Within r2SCAN+rVV10, C16H14N2O (P2_1/m) is found to have an electron mass (along a) of 3.0 m_e and an electron mass (along b) of 4.5 m_e.